Calculated properties

Crystal & Space group & Method & Result \\
\hline
HfTi$_2$N$_3$ & P2/m, No. 10 & r2SCAN+SOC & unit-cell volume 123.3 Å³; number of atoms in the cell 12 \\
HfTi$_2$NiSi$_4$ & Pm, No. 6 & DFT (PBEsol) & unit-cell volume (8 atoms) 118.2 Å³ \\
VMnGa$_2$ & F$\bar{4}$3m, No. 216 & DFT (LDA) & unit-cell volume 196.2 Å³; number of formula units Z 4; volume per atom 12.26 Å³ \\
K$_2$FeO$_3$ & Cmcm, No. 63 & r2SCAN+U & unit-cell volume 366.0 Å³; number of atoms in the cell 24 \\
Ca2Pd2Sn & Immm & r2SCAN+D3(BJ)-ATM & unit-cell volume (Z = 2) 225.2 Å³; volume per atom 22.52 Å³ \\
GaAl$_4$As$_2$Bi$_3$ & I$\bar{4}$m2, No. 119 & DFT (r2SCAN) & unit-cell volume (20 atoms) 562.5 Å³ \\
CaMg2Ir & Cmcm & DFT (r2SCAN) & unit-cell volume (16 atoms) 352.7 Å³ \\
Zn$_4$Cd$_4$S$_4$Se$_3$Te & Pm, No. 6 & Stillinger-Weber (force field) & unit-cell volume 390.9 Å³; number of atoms in the cell 16 \\
Bi$_6$TeO$_{12}$ & C2/m, No. 12 & DFT (r2SCAN) & unit-cell volume 722.0 Å³; number of atoms in the cell 38; volume per atom 19.00 Å³ \\
CdTe & - & PET-OMat-S+D3(BJ) (machine-learned potential) & unit-cell volume 277.9 Å³; number of atoms in the cell 8 \\
In$_4$BiP$_3$ & Imma, No. 74 & PET-OMat-S (machine-learned potential) & unit-cell volume 996.5 Å³; number of formula units Z 4 \\
Zr3Se3S2Te & P1 & rVV10 & unit-cell volume 237.4 Å³; number of atoms in the cell 9 \\